Computed values

formula & space group & theory & remark & result \\
\hline
α-Na$_2$S$_2$ & - & DFT-r2SCAN & - & conventional cell volume 267.4 Å³; number of formula units Z 3; volume per atom 22.28 Å³ \\
C18H20CuN6O8 & P-1 & r2SCAN+rVV10 & - & conventional cell volume 463.2 Å³; number of atoms in the cell 53; volume per atom 8.740 Å³ \\
AgCu$_4$Nd & No. 216 & r2SCAN+rVV10 & - & conventional cell volume (24 atoms) 365.0 Å³ \\
CHfNZr & No. 156 & SevenNet-l3i5 (machine-learned potential) & - & conventional cell volume (4 atoms) 50.40 Å³ \\
Mn5CoNi & R3m & DFT-PBEsol & - & conventional cell volume (hexagonal axes, 21 atoms) 215.8 Å³ \\
AcBiO$_6$Ra$_2$ & No. 146 & r2SCANh & - & conventional cell volume (hexagonal axes) 565.8 Å³; number of atoms in the cell 30 \\
LaCuS2 & P3m1 & DFT-HSE06 & - & conventional cell volume (Z = 1) 92.53 Å³ \\
MnNa$_2$O$_5$Si & No. 129 & PBE+U & - & conventional cell volume (Z = 2) 215.3 Å³; volume per atom 11.96 Å³ \\
MgCd24Be7O32 & Cm & DFT-HSE06 & - & conventional cell volume 1714 Å³; number of formula units Z 2; volume per atom 13.39 Å³ \\
MgBe8Cd7Si16As32 & I-4 & r2SCANh & - & conventional cell volume 2717 Å³; number of formula units Z 2 \\
AgScSe$_2$ & No. 164 & DFT-r2SCAN & - & conventional cell volume (Z = 1) 87.28 Å³; volume per atom 21.82 Å³ \\
Ag$_6$AuCuSc$_4$ & No. 107 & DFT-HSE06 & - & conventional cell volume 440.4 Å³; number of atoms in the cell 24 \\
GaIn$_3$PSb$_3$ & No. 6 & MACE-MPA-0 (machine-learned potential) & - & conventional cell volume 256.3 Å³; number of atoms in the cell 8 \\
Cu$_3$HfNi$_2$ & No. 65 & PET-OMat-S (machine-learned potential) & - & conventional cell volume (12 atoms) 159.3 Å³ \\
L10 CuNi & - & EAM (force field) & - & conventional cell volume 22.68 Å³; number of atoms in the cell 2 \\
Ne63Tl & Fm-3m & DFT-r2SCAN & - & conventional cell volume (256 atoms) 5048 Å³; volume per atom 19.72 Å³ \\
AlGaPt & No. 166 & DFT-r2SCAN & - & conventional cell volume (hexagonal axes, Z = 6) 310.3 Å³ \\
BaHf3O6 & P4/mmm & DFT-PBEsol & - & conventional cell volume 135.1 Å³; number of atoms in the cell 10 \\
BaInBO3F2 & P63/m & r2SCAN+D4 & - & conventional cell volume 211.6 Å³; number of formula units Z 2; volume per atom 13.22 Å³ \\
HfTa2C3 & P-3m1 & revTPSS & - & conventional cell volume 68.52 Å³; number of formula units Z 1; volume per atom 11.42 Å³ \\
demicheleite-(Br) (BiBrS) & - & revPBE & it relaxed far from the starting structure & conventional cell volume (Z = 4) 493.0 Å³ \\
BaSe$_4$Tm$_2$ & No. 62 & r2SCAN+rVV10 & - & conventional cell volume (28 atoms) 776.2 Å³ \\
AuNb & No. 67 & r2SCAN+SOC & - & conventional cell volume (8 atoms) 140.5 Å³; volume per atom 17.56 Å³ \\
trigonal kalsilite (AlKO$_4$Si) & - & PET-OMat-S (machine-learned potential) & - & conventional cell volume 209.4 Å³; number of formula units Z 2; volume per atom 14.96 Å³ \\